GeVO4 in #109 was studied in r2SCAN+U, where its n(Ge 4s) per atom summed over filled states equals 0.6, its centroid of the occupied Ge 4s PDOS (E_VBM = 0) equals -8.21 eV, its n(Ge 4p) per atom summed over filled states equals 0.9, its centroid of the occupied Ge 4p PDOS (E_VBM = 0) equals -5.41 eV, its n(V 3d) per atom summed over filled states equals 2.9 and its centroid of the occupied V 3d PDOS (E_VBM = 0) equals -2.91 eV.
A disordered solid solution of AlSbAs (As fraction 0.109) in #216 was studied in r2SCAN+rVV10, where its enthalpy of formation equals -0.27 eV atom⁻¹.
Within r²SCAN, CuMgPtO4 in #74 is found to have an electron band mass of 14.00 mₑ.
the MoSi2 (001)/MnF2 (100) interface was studied in r2SCAN+rVV10, where its shortest distance across the interface equals 1.65 Å and its interfacial dipole energy equals -0.510 eV.
Mg4HfZrFe2Rh8 in I4/mmm was studied in r²SCAN, where its magnetic moment per atom equals 0.54 μB/atom.
A substitutional In impurity at the Hg site in CsLiHgSe2 in #67 (1 in 6) was studied in r²SCAN, where its substitutional energy equals 0.86 eV.
La4Pt3Cu in #6 was studied in r²SCAN, where its real part of the relative permittivity at 633 nm equals -0.54 and its imaginary part of the dielectric function at 633 nm equals 14.
MnCr2Se2S2 in F-43m (at 300 K) was studied in r²SCAN, where its upper cut-off frequency enclosing 50% of the integrated spectral thermal conductivity κ(ω) equals 44 cm^-1 and its upper cut-off frequency enclosing 90% of the integrated spectral thermal conductivity κ(ω) equals 101 cm^-1.
TiCo5 in Cmmm was studied in r²SCAN (remark: doubtful), where its density of states N(E) averaged over approximately EF ± 0.2 eV equals 0.652 states/eV per atom, its spin polarization around the Fermi energy equals -52.86 % and its maximum local spin moment equals 1.780 Bohr magnetons.
Within r²SCAN, MgPt2Si2 in Cmcm is found to have an a of 6.861 Å, a unit-cell parameter b of 5.450 Å, a lattice constant c of 8.788 Å, a density of 9.513 g/cc, a nearest-neighbor distance averaged over all atoms of 2.512 Å and an average distance d_avg from Pt to the 4 nearest atoms of 2.444 Å.
1L-WSeS/1L-ZrSe2 was studied in r2SCAN+rVV10 with HSE06 band edges, where its ΔEc (top layer relative to the bottom layer) equals 0.894 eV.
Within r2SCAN+rVV10, the Mössbauer signal from 57Fe nuclei in C19H15FeNO3 in #2 is found to have a δ(Fe) relative to α-Fe of 0.40 mm/s, a Fe quadrupole splitting of 1.78 mm/s, a principal EFG component Vzz at the Fe site of 10.6 ×10²¹ V/m² and an electric field gradient asymmetry η at the iron nucleus of 0.21.
Ca4LaIn5 in P4/mmm was studied in r²SCAN, where its Fermi-level DOS projected onto Ca 3d orbitals (per eV per Ca atom) equals 0.32, its Fermi-level DOS projected onto La 5d orbitals (per eV per La atom) equals 0.82, its Fermi-level DOS projected onto La 4f orbitals (per eV per La atom) equals 0.091, its Fermi-level DOS projected onto In 5s orbitals (per eV per In atom) equals 0.042 and its Fermi-level DOS projected onto In 5p orbitals (per eV per In atom) equals 0.46.
the monolayer MoS2/IrO2 (110) interface was studied in r2SCAN+rVV10 with HSE06 band edges (remark: this method failed a lab check: a barrier's change between two contacts, against spectra), where its φBn equals 1.081 eV and its φBp equals 0.997 eV.
Within r²SCAN, Y3IrPdAgIn3 in #174 is found to have a bulk resistivity times mean free path along the axis where the product is largest of 32.5 ×10⁻¹⁶ Ω m².
Sc3IrIn2Al3 in #189 was studied in r²SCAN, where its interband contribution to ε2 at 3 eV equals 12 and its interband contribution to ε2 at 5 eV equals 9.4.